SrCa7Mn8O21 (P1) / r²SCAN+U / free-carrier plasma frequency: 1.56 eV / RMS Fermi velocity: 3.32 ×10⁵ m/s / λ × ρ_0: 72.8 ×10⁻¹⁶ Ω m² / minimum plasma frequency: 0.94 eV / largest principal plasma frequency: 2.30 eV / ρ × λ (best axis): 36.3 ×10⁻¹⁶ Ω m²
B2 TiRu (#221) / r2SCAN meta-GGA / calculated density: 8.53 g/cm^3 / energy relative to the most stable decomposition products: -262 meV atom⁻¹ / density of states at the Fermi energy: 0.23 per eV per atom
V2Se3S (Pm) / r²SCAN+rVV10 / vanadium 3d density of states at the Fermi energy per eV per vanadium atom: 0.71 / selenium 4p density of states at the Fermi energy per eV per selenium atom: 0.21 / sulfur 3p density of states at the Fermi energy per eV per sulfur atom: 0.13
Al0.5Ga0.5N/GaN on AlN(0001) / HSE06 with spin–orbit coupling / conduction band offset ΔE_c (positive if lower in Al0.5Ga0.5N): -0.595 eV / calculated energy gap of Al0.5Ga0.5N: 4.37 eV / calculated energy gap of GaN: 3.32 eV
pyrochlore manganese pyroantimonate / r²SCAN+U / mean Mn on-site force constant: 72 N/m / mean Sb on-site force constant: 643 N/m / mean O on-site force constant: 236 N/m
orthorhombic Pd2Te (#62) / r2SCAN meta-GGA (remark: with spin-orbit coupling) / energy relative to the most stable decomposition products: 33 meV atom⁻¹
trigonal BaNbAsO6 (#149) / r2SCAN meta-GGA / K/G: 2.49 / speed of sound (longitudinal): 5.64 km/s / shear-wave speed c_s: 2.88 km/s / Debye-averaged speed of sound: 3.23 km/s / θ_D: 393 K / κ_min: 1.1 W m⁻¹ K⁻¹
tetragonal CrPd5Bi (#123) / r²SCAN with spin–orbit coupling / MAE/V: -1.19 MJ/m³ / magnetocrystalline anisotropy (MCA): -0.89 meV per magnetic atom
orthorhombic Ga2AlAs3 (#36) / r²SCAN+D3(BJ) / conduction-band effective mass: 0.12 m₀
trigonal SnMn2F6 (#162) / PBEsol+U / magnetization M: 1.11 μB per atom
chalcopyrite copper aluminum disulfide / r2SCAN meta-GGA / square of the largest thickness-shear coupling factor k: 0.5 % / maximum effective transverse piezoelectric coefficient e_31,f: 0.14 C m⁻² / maximum thin-film energy harvesting figure of merit: 0.3 GPa
AlSb (F-43m) / r²SCAN with spin-orbit coupling / signed inversion gap at the r2SCAN level (positive if normal, negative if inverted): 1.91 eV